Computed values

VW [P21/m] by HSE06 hybrid DFT -> cell volume V 57.77 Å³, number of formula units Z 2, volume per atom 14.44 Å³
BaSiSe3 [C2/m] by MS-PBEl -> unit cell volume 617.9 Å³, number of formula units Z 4, volume per atom 30.89 Å³
Hf2TeO6 [C2/c] by r²SCAN+rVV10 -> unit-cell volume (36 atoms) 448.9 Å³
Mo6Sn2O [Fm-3m] by SG4 -> conventional cell volume (36 atoms) 548.9 Å³, volume per atom 15.25 Å³
MgCu2-type SrAl2 [Fd-3m] by GGA-PBE -> cell volume (Z = 8) 568.8 Å³
La8ScTi3Ru4O24 [P-1] by r2SCAN meta-GGA -> volume of the unit cell (40 atoms) 500.0 Å³
PtPdAu2 [P2/m] by EAM (force field) -> volume of the unit cell (Z = 1) 63.26 Å³
HgI2Cl [P1] by r²SCAN+rVV10 -> volume of the unit cell 287.1 Å³, number of atoms in the cell 8
GaAl2As3 [P3m1] by PET-MAD-S 1.6 (machine-learned potential) -> unit cell volume (Z = 1) 137.3 Å³
Nd3Gd(BO3)4 [Pm] by r2SCAN meta-GGA -> unit cell volume (Z = 1) 231.6 Å³, volume per atom 11.58 Å³
In4Al3Sb7 [R3m] by HSE06 hybrid DFT -> cell volume V (hexagonal axes) 1366 Å³, number of atoms in the cell 42, volume per atom 32.53 Å³
Nb4GaSi [I422] by BEEF-vdW -> conventional cell volume 202.0 Å³, number of atoms in the cell 12